r²SCAN+rVV10 predicts that AlTaCl8 [Cmcm] has a volume of the conventional unit cell of 1069 Å³ and a number of atoms in the cell of 40.
r²SCAN+rVV10 predicts that La$_2$Hf$_2$O$_5$Se$_2$ [I4/mmm] has a unit cell volume of 404.7 Å³, a number of atoms in the cell of 22 and a volume per atom of 18.40 Å³.
SevenNet-l3i5+D3(BJ) (machine-learned potential) gives KAgTiF6 [P312] a conventional cell volume of 155.8 Å³ and a number of atoms in the cell of 9.
r²SCAN predicts that W$_3$S$_7$O$_2$ [Cmmm] has a unit-cell volume of 591.9 Å³, a number of atoms in the cell of 24 and a volume per atom of 24.66 Å³.
PET-MAD-S 1.6 (machine-learned potential) gives CdMgC$_2$S$_6$ [R$\bar{3}$] a cell volume (hexagonal axes) of 580.6 Å³ and a number of formula units Z of 3.
r²SCAN gives Sr$_2$AmSbO$_6$ [P2$_1$/c] a unit cell volume of 293.6 Å³, a number of atoms in the cell of 20 and a volume per atom of 14.68 Å³.
GGA-PBEsol predicts that Rb2PdF6 [Fm-3m] has a cell volume V of 627.0 Å³, a number of formula units Z of 4 and a volume per atom of 17.42 Å³.
r²SCAN+rVV10 gives Pr$_2$CuGe$_3$ [Fmmm] a unit cell volume of 1032 Å³, a number of atoms in the cell of 48 and a volume per atom of 21.49 Å³.
r²SCAN+D3(BJ)-ATM predicts that Na$_4$Be$_4$AsP$_3$ [I4mm] has a conventional cell volume of 378.5 Å³, a number of formula units Z of 2 and a volume per atom of 15.77 Å³.
r²SCAN+rVV10 predicts that Cs$_3$Cl$_2$ [R$\bar{3}$m] has a unit cell volume (hexagonal axes) of 812.8 Å³ and a number of formula units Z of 3.
r²SCAN+rVV10 predicts that Bi3InS6 [R3m] has a conventional cell volume (hexagonal axes, 30 atoms) of 755.7 Å³.
GGA-PBEsol gives ScSeO [P-1] a volume of the conventional unit cell of 100.4 Å³ and a number of atoms in the cell of 6.
vdW-DF2 gives Cs$_2$ZnGe$_3$S$_8$ [P2$_1$/c] (remark: it relaxed far from the starting structure) a unit cell volume (Z = 4) of 1695 Å³.
r²SCAN+rVV10 predicts that In$_6$N$_5$P [P31m] has a cell volume V (12 atoms) of 201.9 Å³.
GGA-PBE gives BaP$_2$ [P6/mmm] a unit-cell volume of 73.96 Å³ and a number of formula units Z of 1.
GGA-PBEsol predicts that rock-salt potassium chloride has a unit cell volume (Z = 4) of 243.3 Å³.
r²SCAN+rVV10 predicts that SbC$_2$N$_2$F$_5$ [Cmcm] has a cell volume (40 atoms) of 631.6 Å³ and a volume per atom of 15.79 Å³.
GGA-PBEsol gives TaNb$_2$C$_3$ [P$\bar{6}$m2] a unit cell volume of 155.0 Å³, a number of atoms in the cell of 12 and a volume per atom of 12.91 Å³.
HSE predicts that strontium carbide-II has a unit cell volume of 231.0 Å³ and a number of atoms in the cell of 12.
GGA-PBEsol predicts that BaAlGe [I41md] has a unit cell volume (Z = 4) of 324.7 Å³.
r²SCAN gives CuPdAu7 [P-31c] a unit-cell volume of 300.4 Å³ and a number of atoms in the cell of 18.
r²SCAN+D4 predicts that BiRhS [P2$_1$3] has a conventional cell volume (12 atoms) of 233.6 Å³.
r²SCAN+rVV10 gives CeU$_2$Se$_6$ [C2/m] a cell volume (18 atoms) of 560.5 Å³.
LAK predicts that Ba$_3$O$_2$Se [P$\bar{3}$m1] has a conventional cell volume (Z = 1) of 159.0 Å³.
PET-OMat-S (machine-learned potential) predicts that PbCaFeN$_2$ [C2/m] has a unit-cell volume of 334.4 Å³ and a number of atoms in the cell of 20.
PET-OMAD-S+D3(BJ) (machine-learned potential) predicts that In5PAs4 [I-4m2] has a cell volume V of 536.3 Å³ and a number of formula units Z of 2.
SevenNet-0 (machine-learned potential) predicts that Tl$_2$As$_2$SnS$_6$ [P$\bar{3}$] has a unit cell volume (Z = 1) of 297.3 Å³ and a volume per atom of 27.03 Å³.
r²SCAN+rVV10 gives MgTaSbO$_6$ [Pna2$_1$] a volume of the unit cell (36 atoms) of 403.9 Å³.
r²SCAN predicts that NiAlSi [Pnma] has a unit cell volume (Z = 4) of 159.5 Å³.
r²SCAN predicts that ordered Mg$_{1.5}$Zn$_{0.5}$In [P4/mmm] has a volume of the unit cell (6 atoms) of 126.0 Å³.
r²SCAN predicts that PbSnZn$_2$Te$_4$ [I$\bar{4}$] has a conventional cell volume (16 atoms) of 578.6 Å³ and a volume per atom of 36.16 Å³.
DFT-LDA gives AgBr$_2$ [C2/m] a unit cell volume (6 atoms) of 152.0 Å³.